Simulation summary

When V3PtC (#221) is calculated with r²SCAN, the N(E_F) is 0.57 per eV per atom.
When LaBi2 (#65) is calculated with r²SCAN+rVV10, the N(E_F) is 0.44 per eV per atom.
When ScHfS3 (#188) is calculated with r²SCAN, the N(E_F) is 0.21 per eV per atom.
When NdIrGe2 (#71) is calculated with r²SCAN, the N(E_F) is 0.34 per eV per atom.
When HfNi3Ga2 (#194) is calculated with r²SCAN, the N(E_F) is 0.64 per eV per atom.
We ran r²SCAN on Sr2Cu3AgAs4 (P-4m2) and found that its N(E_F) is 0.37 per eV per atom.
When ZrTiCu2Ge4 (#99) is calculated with r²SCAN, the N(E_F) is 0.44 per eV per atom.
When Sr2Cu9Al (Cmmm) is calculated with r²SCAN, the N(E_F) is 0.45 per eV per atom.